crystal  symmetry  case  theory  remark  result
Br6GdK3  No. 5  -  r²SCAN+rVV10  -  phonon cutoff frequency 186 1/cm; highest zone-centre LO frequency 186 1/cm
tetragonal Ba$_{3}$SrCa$_{2}$Mo$_{2}$O$_{12}$  No. 115  -  HSE06  -  computed energy gap 3.4 eV
Pd3PtCu  P21/m  -  r²SCAN  -  magnetic moment 0.3 μB/atom
monoclinic InGaAs$_{2}$  No. 8  under biaxial strain of +1.5% in the (001) plane, other dimensions fixed  PBEsol  without LO-TO splitting  highest phonon wavenumber at q = 0 (without LO–TO splitting) 239 1/cm
monoclinic HgCdS$_{2}$  No. 8  -  PET-OMat-S+D3(BJ) (machine-learned potential)  -  atomic volume 26 Å³ per atom
La2NNiPt  No. 11  -  r²SCAN  -  C46 8.2 GPa
hexagonal molybdenum dinitride  No. 194  -  HSE06  -  high-frequency dielectric constant ε$_{∞}$ 14.9; refractive index n 3.86; birefringence 0.642; normal-incidence reflectance below the band gap 0.346; α$_{el}$ 5.56 Å³ per formula unit
monoclinic ZrTaTe$_{4}$  No. 12  -  r²SCAN+rVV10  -  unscreened Drude plasma frequency ħω_p 3.58 eV; unscreened plasma energy (minimum over polarisation directions) 1.43 eV; lowest plasmon excitation energy 17.75 eV; absorptance averaged over the solar spectrum in the opaque limit 57 %; visible light transmittance of a 10 nm film 56 %; width of the hyperbolic region 0.16 eV
Cd3(AsO4)2  P21/c  O vacancy, site 4e at 0.12 0.56 0.11  r²SCAN with HSE06 band edges  further charges may be stable  (0/+2) transition level above the valence band 2.04 eV; (0/+2) transition level below the conduction band 1.46 eV
cubic ZnS (100) grown on orthorhombic antiperovskite Ba$_{3}$GeO (010)  -  -  r²SCAN+rVV10  -  work per unit area to separate the interface into two free surfaces 1.32 J m⁻²; minimum atom–atom distance between film and substrate 1.88 angstrom
Mg2Zn4Sb3As  Cm  -  PBEsol  -  atomic volume 22 Å³ per atom
monoclinic Zr$_{2}$V$_{2}$B$_{3}$  No. 12  -  r²SCAN  -  atomic volume 14 Å³ per atom
monoclinic lithium hydrogen selenide  No. 9  -  HSE06  -  atomic volume 18 Å³ per atom
(NH4)2Cd3(SO4)3(OH)2·2H2O  Cmc21  -  r²SCAN+rVV10  -  hole density-of-states effective mass 15 mₑ; effective density of states at the valence band edge at room temperature 1.4e+21 per cm³; valence-band separation E$_{v1}$ − E$_{v2}$ 0.00 eV
orthorhombic SbAsTe$_{3}$  No. 62  evaluated at temperature T = 300 K  r²SCAN+rVV10  -  50% thermal conductivity accumulation frequency at 100 nm grain size 29 1/cm; 90% thermal conductivity accumulation frequency at 100 nm grain size 127 1/cm
Ag2Ga3Al6  R-3m  -  r²SCAN  -  average QTAIM atomic volume of Ag 19.8 Å3; average QTAIM atomic volume of Ga 19.1 Å3; average QTAIM atomic volume of Al 14.0 Å3